First-principles data

Task: estimate the DFT (PBE) result for triclinic ScInN₂ [P-1].
Answer: volume of the conventional unit cell (16 atoms) 197.0 Å³ and volume per atom 12.31 Å³

Task: estimate the r2SCAN meta-GGA result for SrLaRh4 [F-43m].
Answer: volume of the conventional unit cell (Z = 4) 451.7 Å³

Task: estimate the PET-MAD-S 1.6 (machine-learned potential) result for tetragonal BaIrAgIn₂ [I4mm].
Answer: volume of the conventional unit cell 251.1 Å³, number of formula units Z 2 and volume per atom 25.11 Å³

Q: What does DFT (PBEsol) give for monoclinic Sc₆S₅ [C2/m]?
A: The volume of the conventional unit cell (22 atoms) is 397.2 Å³.

Task: estimate the MS2 result for tetragonal YOsGe₃ [I4mm].
Answer: volume of the conventional unit cell 189.7 Å³ and number of formula units Z 2

Q: What does PET-MAD-S 1.6 (machine-learned potential) give for orthorhombic Cd₂Pb₂S₃Se [Pmm2]?
A: The volume of the conventional unit cell is 248.4 Å³, the number of formula units Z is 1 and the volume per atom is 31.05 Å³.

Q: What does r²SCAN+rVV10 give for PoBr2 [P21/c]?
A: The volume of the conventional unit cell is 203.8 Å³, the number of formula units Z is 2 and the volume per atom is 33.97 Å³.

Task: estimate the revTPSS result for SnHg2Zn2S5 [Imm2].
Answer: volume of the conventional unit cell 470.1 Å³, number of formula units Z 2 and volume per atom 23.51 Å³

Task: estimate the r2SCAN meta-GGA result for Ir2Hg2B [Cmcm].
Answer: volume of the conventional unit cell (60 atoms) 912.0 Å³

Task: estimate the r²SCAN+rVV10 result for cubic CsGaCl₃ [Fm-3m].
Answer: volume of the conventional unit cell (Z = 8) 1127 Å³

Task: estimate the r2SCAN meta-GGA result for trigonal Ni₃Bi₅S₂ [P-3m1].
Answer: volume of the conventional unit cell (Z = 1) 223.2 Å³

Q: What does PW91 give for rock-salt silver bromide [Fm-3m]?
A: The volume of the conventional unit cell is 197.7 Å³, the number of atoms in the cell is 8 and the volume per atom is 24.71 Å³.

Task: estimate the r²SCAN+rVV10 result for orthorhombic ZnIn₂GeN₄ [Pmn2₁].
Answer: volume of the conventional unit cell (Z = 2) 212.2 Å³

Task: estimate the SCAN result for rock-salt strontium oxide [Fm-3m].
Answer: volume of the conventional unit cell 137.4 Å³ and number of formula units Z 4

Q: What does r²SCAN+rVV10 give for NiOsSb4 [C2/m]?
A: The volume of the conventional unit cell is 514.1 Å³, the number of formula units Z is 4 and the volume per atom is 21.42 Å³.

Task: estimate the PET-MAD-S 1.6 (machine-learned potential) result for rhombohedral CdGaPSe [R3m].
Answer: volume of the conventional unit cell (hexagonal axes, Z = 3) 288.0 Å³ and volume per atom 24.00 Å³

Q: What does DFT-LDA give for trigonal In₃AlNAs₃ [P3m1]?
A: The volume of the conventional unit cell is 182.6 Å³ and the number of formula units Z is 1.

Q: What does HSE06 hybrid DFT give for CsRbCaH4 [Cmcm]?
A: The volume of the conventional unit cell is 630.3 Å³, the number of atoms in the cell is 28 and the volume per atom is 22.51 Å³.

Q: What does DFT (PBEsol) give for MoNi3 [Pmmn]?
A: The volume of the conventional unit cell is 91.39 Å³ and the number of atoms in the cell is 8.

Q: What does rVV10 give for triclinic C₄H₅BrClN₃ [P-1]?
A: The volume of the conventional unit cell (28 atoms) is 330.3 Å³.

Q: What does MACE-MPA-0 (machine-learned potential) give for L12 Pd₃Pb?
A: The volume of the conventional unit cell (4 atoms) is 69.92 Å³ and the volume per atom is 17.48 Å³.

Task: estimate the DFT (PBE) result for rock-salt lithium bromide [Fm-3m].
Answer: volume of the conventional unit cell 167.3 Å³ and number of formula units Z 4

Task: estimate the r²SCAN+rVV10 result for monoclinic C₇H₆N₄Zn [C2/c].
Answer: volume of the conventional unit cell 841.0 Å³ and number of formula units Z 4

Q: What does r2SCAN meta-GGA give for tetragonal cesium perrhenate [I4₁/amd]?
A: The volume of the conventional unit cell (Z = 4) is 515.5 Å³.